First-principles data

Q: What does PET-OMat-S (machine-learned potential) give for MnFe$_6$Ga$_6$ (No. 71)?
A: The unit-cell volume is 358.6 Å³ and the number of formula units Z is 2.

Task: estimate the SevenNet-0 (machine-learned potential) result for KScZr$_2$O$_6$ (No. 25).
Answer: unit-cell volume 147.0 Å³ and number of atoms in the cell 10

Task: estimate the DFT-r2SCAN result for LiCdAl$_3$Si$_3$O$_{12}$ (No. 147).
Answer: unit-cell volume (Z = 2) 491.2 Å³

Task: estimate the DFT (LDA) result for YScTi$_2$V$_2$Ir$_4$ (No. 21).
Answer: unit-cell volume (Z = 2) 348.1 Å³